At the r2SCAN+U shifted to the HSE06 gap level, Cs2MnZr3O8 in R3m shows a refractive index at 589 nm (across c) of 1.91 and a refractive index at 589 nm (along c) of 1.78.
At the r2SCAN+rVV10 shifted to the HSE06 gap level, C4H8CuN2O4 in P2_1/c shows a refractive index at 589 nm (at 53° from a) of 1.58, a refractive index at 589 nm (along b) of 1.64 and a refractive index at 589 nm (at 31° from c) of 1.81.
According to r2SCAN+rVV10 shifted to the HSE06 gap, PdPaF6 in P-1 has a refractive index at 589 nm (at 14° from a) of 1.87, a refractive index at 589 nm (at 34° from b) of 2.07 and a refractive index at 589 nm (nearly perpendicular to the ab plane) of 2.27.
According to r2SCAN shifted to the HSE06 gap with spin–orbit coupling, PbBeGeO4 in Cm has a refractive index at 589 nm (along a) of 1.96, a refractive index at 589 nm (perpendicular to the ab plane) of 1.99 and a refractive index at 589 nm (along b) of 2.01.
According to r2SCAN shifted to the HSE06 gap, CaIn2HfO6 in R3 has a refractive index at 589 nm (across c) of 2.01 and a refractive index at 589 nm (along c) of 1.97.
According to r2SCAN+U shifted to the HSE06 gap, SrTiF5 in P2_1/c has a refractive index at 589 nm (at 18° from c) of 1.52, a refractive index at 589 nm (along b) of 1.52 and a refractive index at 589 nm (at 13° from a) of 1.55.
In the lab, BaFeSi4O10 (P4/ncc) shows a refractive index of 1.621 (gillespite, at 589 nm, in the basal plane) and a refractive index of 1.617 (gillespite, at 589 nm, along c, synthetic). At the r2SCAN+U shifted to the HSE06 gap level, gillespite (BaFeSi4O10) shows a refractive index at 589 nm (across c) of 1.63 and a refractive index at 589 nm (along c) of 1.65.
At the r2SCAN+rVV10 shifted to the HSE06 gap level, C18H14O4S3 in P2_1 shows a refractive index at 589 nm (at 40° from c) of 1.87, a refractive index at 589 nm (along b) of 1.87 and a refractive index at 589 nm (at 18° from a) of 1.97.
According to r2SCAN shifted to the HSE06 gap, Li3BN2 in P2_1/c has a refractive index at 589 nm (at 9° from c) of 1.81, a refractive index at 589 nm (along b) of 1.97 and a refractive index at 589 nm (nearly perpendicular to the bc plane) of 2.02.
At the r2SCAN+rVV10 shifted to the HSE06 gap level, LiAg2PdBr6 in P1 shows a refractive index at 589 nm (at 8° from a) of 1.85, a refractive index at 589 nm (at 27° from c) of 2.46 and a refractive index at 589 nm (at 36° from b) of 2.55.
At the r2SCAN shifted to the HSE06 gap level, Ca2CeHfP4 in P2/m shows a refractive index at 589 nm (along a) of 3.25, a refractive index at 589 nm (along b) of 3.46 and a refractive index at 589 nm (perpendicular to the ab plane) of 3.16.
According to r2SCAN+U shifted to the HSE06 gap, Cu2Co(AsO4)2 in P-1 has a refractive index at 589 nm (at 36° from b) of 1.85, a refractive index at 589 nm (at 35° from c) of 1.95 and a refractive index at 589 nm (at 44° from a) of 2.04.
At the r2SCAN+U+rVV10 shifted to the HSE06 gap level, VF4 in Pmna shows a refractive index at 589 nm (along a) of 1.61, a refractive index at 589 nm (along b) of 1.80 and a refractive index at 589 nm (along c) of 1.71.
According to r2SCAN shifted to the HSE06 gap, Ti3Ni4Sb4 in I-42m has a refractive index at 589 nm (across c) of 5.29 and a refractive index at 589 nm (along c) of 4.41.
According to r2SCAN+rVV10 shifted to the HSE06 gap, In2CrZr2Se6 in C2/m has a refractive index at 589 nm (at 39° from c) of 3.70, a refractive index at 589 nm (at 22° from a) of 3.78 and a refractive index at 589 nm (along b) of 3.93.
At the r2SCAN+rVV10 shifted to the HSE06 gap level, CuC6O4N8H4 in P-1 shows a refractive index at 589 nm (at 62° from a) of 1.62, a refractive index at 589 nm (at 33° from b) of 1.70 and a refractive index at 589 nm (at 28° from a) of 2.10.